DFT results

Formula, Symmetry, Case, Method, Mean isomer shift against CaSnO3 or SnO2 [mm/s]
BaCuSn2, #65, 119Sn Mössbauer resonance, r²SCAN, 2.09